We ran r2SCAN + spin-orbit coupling on Zr3Pd4Bi2Sb2 [I-42m] (remark: The undoped crystal's own electrons and holes change the coefficient by 10 μV/K or more up to 10¹⁸ per cm³ at 600 K and up to 10¹⁹ at 900 K, and the second set's often at heavier doping and lower temperature too. Those values, of which some even have their sign reversed, hang on the gap, and on giving electrons and holes the same relaxation time. HSE06 gives these bands a gap of 0.78 eV) and found that its intrinsic Seebeck coefficient along the a axis at 600 K is 40 μV K⁻¹, its intrinsic Seebeck coefficient along the a axis at 900 K is -30 μV K⁻¹, its intrinsic c-axis thermopower at 600 K is -226 μV K⁻¹ and its intrinsic c-axis thermopower at 900 K is -181 μV K⁻¹.
When SSeSnSr [#25] is calculated with r2SCAN + spin-orbit coupling (remark: The undoped crystal's own electrons and holes change the coefficient by 10 μV/K or more up to 10¹⁸ per cm³ at 600 K and up to 10¹⁹ at 900 K, and the second set's often at heavier doping and lower temperature too. Those values hang on the gap, and on giving electrons and holes the same relaxation time. r2SCAN usually makes a gap too narrow. HSE06 gives these bands a gap of 0.47 eV), the intrinsic Seebeck coefficient along the a axis at 300 K is -63 μV K⁻¹, the intrinsic Seebeck coefficient along the a axis at 600 K is -75 μV K⁻¹, the intrinsic Seebeck coefficient along the a axis at 900 K is -91 μV K⁻¹, the b-axis Seebeck coefficient α_b (undoped, T = 300 K) is 497 μV K⁻¹, the b-axis Seebeck coefficient α_b (undoped, T = 600 K) is 364 μV K⁻¹ and the b-axis Seebeck coefficient α_b (undoped, T = 900 K) is 325 μV K⁻¹.
We ran r2SCAN + spin-orbit coupling on AsP3Sn2Zn2 [#5] (remark: The undoped crystal's own electrons and holes change the coefficient by 10 μV/K or more up to 10¹⁸ per cm³ at 900 K, and the second set's often at heavier doping and lower temperature too. Those values hang on the gap, and on giving electrons and holes the same relaxation time. r2SCAN usually makes a gap too narrow. HSE06 gives these bands a gap of 1.37 eV) and found that its intrinsic Seebeck coefficient at 600 K is -504 μV K⁻¹ and its intrinsic Seebeck coefficient at 900 K is -292 μV K⁻¹.
When FSb3Sr5 [#140] is calculated with r2SCAN + spin-orbit coupling (remark: The undoped crystal's own electrons and holes change the coefficient by 10 μV/K or more up to 10¹⁸ per cm³ at 900 K, and the second set's often at heavier doping and lower temperature too. Those values hang on the gap, and on giving electrons and holes the same relaxation time. r2SCAN usually makes a gap too narrow. HSE06 gives these bands a gap of 0.99 eV), the intrinsic Seebeck coefficient at 600 K is 64 μV K⁻¹ and the intrinsic Seebeck coefficient at 900 K is 15 μV K⁻¹.
When β-PrZnPO [R-3m] is calculated with r2SCAN + spin-orbit coupling, the intrinsic Seebeck coefficient at 900 K is 26 μV K⁻¹.
When AsBePSn [#24] is calculated with r2SCAN + spin-orbit coupling (remark: The undoped crystal's own electrons and holes change the coefficient by 10 μV/K or more up to 10¹⁸ per cm³ at 900 K, and the second set's often at heavier doping and lower temperature too. Those values hang on the gap, and on giving electrons and holes the same relaxation time. r2SCAN usually makes a gap too narrow. HSE06 gives these bands a gap of 1.33 eV), the intrinsic Seebeck coefficient along the a axis at 600 K is -112 μV K⁻¹, the intrinsic Seebeck coefficient along the a axis at 900 K is -82 μV K⁻¹, the b-axis Seebeck coefficient α_b (undoped, T = 600 K) is -204 μV K⁻¹, the b-axis Seebeck coefficient α_b (undoped, T = 900 K) is -123 μV K⁻¹, the intrinsic c-axis thermopower at 600 K is 640 μV K⁻¹ and the intrinsic c-axis thermopower at 900 K is 452 μV K⁻¹.
We ran r2SCAN + spin-orbit coupling on SSb [#164] (remark: The undoped crystal's own electrons and holes change the coefficient by 10 μV/K or more up to 10²⁰ per cm³ at 300 K, up to 10²⁰ at 600 K and up to 10²⁰ at 900 K, and the second set's often at heavier doping and lower temperature too. Those values, of which some even have their sign reversed, hang on the gap, and on giving electrons and holes the same relaxation time. r2SCAN usually makes a gap too narrow. HSE06 gives these bands a gap of 0.05 eV) and found that its intrinsic Seebeck coefficient at 300 K is -56 μV K⁻¹, its intrinsic Seebeck coefficient at 600 K is -30 μV K⁻¹ and its intrinsic Seebeck coefficient at 900 K is -23 μV K⁻¹.
We ran r2SCAN + spin-orbit coupling on SiSe [Cmc21] (remark: The undoped crystal's own electrons and holes change the coefficient by 10 μV/K or more up to 10¹⁸ per cm³ at 600 K and up to 10¹⁹ at 900 K, and the second set's often at heavier doping and lower temperature too. Those values, of which some even have their sign reversed, hang on the gap, and on giving electrons and holes the same relaxation time. r2SCAN usually makes a gap too narrow. HSE06 gives these bands a gap of 1.01 eV) and found that its intrinsic c-axis thermopower at 300 K is -494 μV K⁻¹, its intrinsic c-axis thermopower at 600 K is -231 μV K⁻¹ and its intrinsic c-axis thermopower at 900 K is -159 μV K⁻¹.